Computed values

Task: estimate the r2SCAN+rVV10 result for Si4O7F2 (space group P1).
Answer: unit cell volume (13 atoms) 186.4 Å³

Task: estimate the PBEsol result for Ag₂SbGaTe₄ (space group Aem2).
Answer: unit cell volume (Z = 4) 1052 Å³

Q: What does PBEsol0 give for MoSbF₆ (space group R3̄) (remark: doubtful: it relaxed to a cell whose proportions differ from the given one's by over 8%)?
A: The unit cell volume (hexagonal axes) is 418.1 Å³ and the number of atoms in the cell is 24.

Q: What does PBEsol give for Ga2AlNAs2 (space group P3m1)?
A: The cell volume V (Z = 1) is 110.0 Å³.